First-principles data

Fe3Ni3Pd2 (space group Pmmm) by DFT (r2SCAN) -> magnetization 1.45 T, spin polarization at the Fermi level -45 %
Rb2TaSBr5 (space group I4mm) by DD-r²SCANH -> calculated VBM–CBM gap 3.99 eV